At the M08-HX level, Cd<sub>4</sub>Hg<sub>2</sub>STe<sub>5</sub> in #156 (+2% (0001) biaxial strain, out-of-plane dimension fixed) shows a calculated direct band gap of 2.518 eV.

According to HSEsol, AuCu<sub>2</sub>SbS<sub>4</sub> in #121 (under uniaxial strain of +2% in the [001] direction) (remark: doubtful) has a calculated direct band gap of 0.486 eV.